Computed values

[r²SCAN with HSE06 band edges] Os2Si3 (space group Pbcn, orthorhombic), N-for-Si substitution, 8d site (0.13, 0.4, 0.4), growth conditions most favorable to the defect (remark: further charges may be stable): formation energy (E_F = E_g/2) = 4.74 eV
[DFT-r2SCAN] Cu2PS3 (space group Imm2, orthorhombic): lightness in the CIE L*a*b* color space = 59, a* = 6, b* (CIELAB color) = -8, CIELAB chroma = 9